First-principles data

compound; space group; method; result
triclinic AsI2; P-1; PET-OMAD-S+D3(BJ) (machine-learned potential); unit cell volume (6 atoms) 191.6 Å³
Cu2V3(P5TeO20)(PO4); P1; r2SCAN+U; "unit-cell volume 433.1 Å³; number of formula units Z 1; volume per atom 12.03 Å³"
hexagonal LuHI2; P63/mmc; r2SCAN+rVV10; volume of the conventional unit cell (Z = 2) 202.6 Å³
monoclinic In3AlNAs3; Cm; MACE-MPA-0 (machine-learned potential); "volume of the conventional unit cell 381.9 Å³; number of atoms in the cell 16"
hexagonal Ca3PtIn3Sn2; P-62m; r²SCAN; "unit cell volume 226.4 Å³; number of formula units Z 1"
orthorhombic platinum(III) oxide (Pt2O3); Cmmm; r²SCAN; "cell volume 235.8 Å³; number of atoms in the cell 20"
orthorhombic ScTaB2; Pmn21; PET-MAD-S 1.6 (machine-learned potential); "unit cell volume 95.79 Å³; number of atoms in the cell 8; volume per atom 11.97 Å³"
tetragonal Li3Ag2; P4/mmm; SCAN; "unit cell volume (Z = 2) 159.3 Å³; volume per atom 15.93 Å³"
orthorhombic K2NiP2; Cmcm; PBE; "cell volume 503.0 Å³; number of atoms in the cell 20"
Ca(HSeO3)2·H2O; P-1; r2SCAN+rVV10; "volume of the unit cell 318.4 Å³; number of formula units Z 2; volume per atom 11.37 Å³"
tetragonal PdGaIn4; P4/mmm; r²SCAN; "volume of the conventional unit cell 138.7 Å³; number of atoms in the cell 6"
YPt2Cu; I4/mmm; PBEsol; "unit-cell volume (8 atoms) 131.9 Å³; volume per atom 16.49 Å³"
BaSnF4; P4/mmm; PBEsol; "unit cell volume (Z = 1) 106.0 Å³; volume per atom 17.66 Å³"
hexagonal BaAgAs; P63/mmc; PBE; "volume of the conventional unit cell 171.0 Å³; number of formula units Z 2; volume per atom 28.51 Å³"
rhombohedral Mg2STe; R3m; PET-OMat-S (machine-learned potential); "volume of the unit cell (hexagonal axes) 682.0 Å³; number of formula units Z 6"
tetragonal NaBiRu2O6; P4/mmm; PBE; unit cell volume (Z = 1) 121.3 Å³
tetragonal Al2AsP; P4/mmm; GFN1-xTB (tight binding); "cell volume 66.86 Å³; number of atoms in the cell 4; volume per atom 16.71 Å³"
orthorhombic GaAlAs2; Pmc21; revPBE+D3; "cell volume 186.5 Å³; number of formula units Z 2"
monoclinic Ti2IrPdSi4; Pm; PBEsol; unit-cell volume (Z = 1) 113.4 Å³
Fe2Co2Ni5Au3; Cm; PBEsol; unit-cell volume (Z = 2) 294.8 Å³
rhombohedral Al8P5As2Sb; R3m; PBEsol; "volume of the conventional unit cell (hexagonal axes) 1056 Å³; number of atoms in the cell 48"
tetragonal HfNbMoZn; P4mm; r²SCAN; volume of the conventional unit cell (Z = 1) 68.92 Å³
rhombohedral Mg4Zn3O7; R-3m; MACE-MPA-0 (machine-learned potential); "conventional cell volume (hexagonal axes) 415.5 Å³; number of atoms in the cell 42"
trigonal MnFeGe; P-3m1; r²SCAN; "unit cell volume 78.72 Å³; number of formula units Z 2"